FSTb (P4/nmm), F$_{i}$ by r2SCAN with HSE06 band edges (remark: 4f levels left out) => (+1/-1) level relative to the valence band maximum 1.46 eV, (+1/-1) level's depth below the conduction band minimum 0.71 eV
S$_{5}$Sc$_{4}$Se (C2/m), F$_{Se}$ by HSE06 => (+1/0) level relative to the valence band maximum 0.97 eV, donor ionization energy (+1/0) 0.02 eV
CdGa$_{4}$Sb$_{4}$Se (R3m), In$_{Cd}$ by HSE06 => (+1/0) level relative to the valence band maximum 0.80 eV, donor ionization energy (+1/0) 0.00 eV
Ca$_{2}$MgO$_{3}$ (P$\bar{3}$m1), H$_{i}$ by DD-RSH-CAM => (+1/-1) level relative to the valence band maximum 5.20 eV, (+1/-1) level's depth below the conduction band minimum 2.34 eV
LaNb$_{7}$O$_{12}$ (P2$_{1}$/c), H$_{i}$ by HSE06 => (+1/0) level relative to the valence band maximum 1.16 eV, donor ionization energy (+1/0) 0.04 eV
norsethite BaC$_{2}$MgO$_{6}$ (R$\bar{3}$c), Tb$_{Ba}$ by r2SCAN with HSE06 band edges (remark: further charges may be stable; 4f levels left out) => (-2/-3) level relative to the valence band maximum 5.57 eV, (-2/-3) level's depth below the conduction band minimum 0.71 eV
B$_{2}$CaO$_{6}$Si (R$\bar{3}$), Ge$_{B}$ by HSE06 => (+1/-1) level relative to the valence band maximum 5.07 eV, (+1/-1) level's depth below the conduction band minimum 2.78 eV
rutile O$_{2}$Sn, (In$_{Sn}$–V$_{O}$) defect complex by PBE0 (remark: at or just beyond a band edge in HSE06) => (+1/-1) level relative to the valence band maximum 3.24 eV, (+1/-1) level's depth below the conduction band minimum 0.31 eV
RbNa2BO3 (Pmmn), Rb vacancy by r2SCAN with HSE06 band edges (remark: further charges may be stable) => acceptor ionization energy (0/-1) 1.42 eV, (0/-1) level's depth below the conduction band minimum 3.43 eV
Hf$_{2}$N$_{2}$O (P1), V$_{O}$, site 1a at 0.56 0.03 0.78 by DD-RSH-CAM (remark: further charges may be stable) => (+2/+1) level relative to the valence band maximum 1.94 eV, (+2/+1) level's depth below the conduction band minimum 1.60 eV, (+1/0) level relative to the valence band maximum 2.39 eV, donor ionization energy (+1/0) 1.15 eV
La$_{2}$O$_{4}$Sr (Fd$\bar{3}$m), Cr$_{La}$ by r2SCAN with HSE06 band edges => (+3/+2) level relative to the valence band maximum 0.89 eV, (+3/+2) level's depth below the conduction band minimum 4.26 eV, (+2/+1) level relative to the valence band maximum 1.81 eV, (+2/+1) level's depth below the conduction band minimum 3.33 eV, (+1/0) level relative to the valence band maximum 2.22 eV, donor ionization energy (+1/0) 2.92 eV
InSbSe (Cm), Sb vacancy, site 2a at 0.68 0 0.56 by r2SCAN+rVV10 with HSE06 band edges => (+1/0) level relative to the valence band maximum 0.11 eV, donor ionization energy (+1/0) 1.40 eV, acceptor ionization energy (0/-1) 0.95 eV, (0/-1) level's depth below the conduction band minimum 0.56 eV